Simulation summary

Cu1 Fe2 Pt3 (space group #123) was studied in r²SCAN, where its magnetization equals 1.04 T and its spin polarisation P(EF) equals -50 %. Within r2SCAN+rVV10, Cr1 Rb3 Se6 Y2 (space group #12) is found to have a magnetization of 0.10 T. La1 Ru1 Y2 (space group #63) was studied in r²SCAN, where its magnetization equals 0.035 T and its spin polarisation P(EF) equals -15 %. Ni1 Rh1 Zn1 (space group #164) was studied in r²SCAN, where its magnetization equals 0.34 T and its spin polarisation P(EF) equals -52 %. Within r²SCAN, Ni5 P2 Sr1 (space group #71) is found to have a magnetization of 0.045 T and a spin polarisation P(EF) of -13 %. Within r²SCAN, Ca2 Ge3 Ni4 Rh1 (space group #115) is found to have a magnetization of 0.044 T and a spin polarisation P(EF) of -2 %. C₉H₂₀ClO₃PV (space group #2) was studied in r2SCAN+rVV10, where its magnetization equals 0.038 T. Within r2SCAN+rVV10, C10H10MnN4O10 (space group P21/c) is found to have a magnetization of 0.18 T. Br6 Ce1 In2 Rb1 (space group #146) was studied in r2SCAN+U, where its magnetization equals 0.028 T. Within r2SCAN+rVV10, Ba1 Li1 Te3 U1 (space group #63) is found to have a magnetization of 0.17 T and a spin polarisation P(EF) of 100 %. In2 P1 Sr8 (space group #12) was studied in r²SCAN, where its magnetization equals 0.028 T and its spin polarisation P(EF) equals -27 %. Within r²SCAN, Cu1 Ni1 Pt1 (space group #107) is found to have a magnetization of 0.29 T and a spin polarisation P(EF) of -60 %. Within r2SCAN+U+rVV10, Ag1 Br5 Mn1 Tl1 (space group #15) is found to have a magnetization of 0.19 T and a spin polarisation P(EF) of 94 %. Within r²SCAN, Au2 Cd1 Ce1 (space group #225) is found to have a magnetization of 0.15 T and a spin polarisation P(EF) of 16 %. Br8 Mn2 Na3 (space group #12) was studied in r2SCAN+U+rVV10, where its magnetization equals 0.30 T and its spin polarisation P(EF) equals 100 %. Cs4 H6 Pt1 (space group #229) was studied in r2SCAN+rVV10, where its magnetization equals 0.052 T and its spin polarisation P(EF) equals 70 %. Within r2SCAN+rVV10, C₂₆H₁₈Br₂Cl₂CuN₄O₆S₂ (space group #2) is found to have a magnetization of 0.017 T. Within r²SCAN, Ba1 O4 Yb2 (space group #62) is found to have a magnetization of 0.22 T. La5 Pb3 (space group #193) was studied in r²SCAN, where its magnetization equals 0.12 T and its spin polarisation P(EF) equals 71 %. Ni1 O2 Tc1 (space group #12) was studied in r2SCAN+U, where its magnetization equals 0.29 T and its spin polarisation P(EF) equals -35 %. Within r2SCAN+rVV10, Cd1 O8 Pu1 Te2 (space group #12) is found to have a magnetization of 0.13 T. Within r²SCAN, Fe4 Mo1 Ta1 (space group #164) is found to have a magnetization of 1.40 T and a spin polarisation P(EF) of 19 %. Fe1 Li4 O6 Rh1 (space group #5) was studied in r2SCAN+U, where its magnetization equals 0.33 T and its spin polarisation P(EF) equals 100 %. Ca1 Mg30 O32 Ti1 (space group #123) was studied in r2SCAN+U, where its magnetization equals 0.038 T. Within r²SCAN, Co1 Ge1 H1 Yb1 (space group #129) is found to have a magnetization of 0.066 T and a spin polarisation P(EF) of -78 %. Within r²SCAN, Al2 Ca5 In1 (space group #140) is found to have a magnetization of 0.008 T and a spin polarisation P(EF) of 12 %. Within r²SCAN, C6 Cr21 Mo2 (space group #225) is found to have a magnetization of 0.047 T and a spin polarisation P(EF) of -1 %. Within r2SCAN+U, Cl6 Li1 Np1 Rb2 (space group #12) is found to have a magnetization of 0.16 T. Ge1 In1 La2 (space group #38) was studied in r²SCAN, where its magnetization equals 0.098 T and its spin polarisation P(EF) equals 22 %. Br6 Np1 Sr1 (space group #148) was studied in r2SCAN+rVV10, where its magnetization equals 0.13 T. Ca1 Co1 Li3 N3 (space group #148) was studied in r²SCAN, where its magnetization equals 0.54 T and its spin polarisation P(EF) equals 100 %. Bi3 O14 P3 (space group #5) was studied in r²SCAN, where its magnetization equals 0.083 T.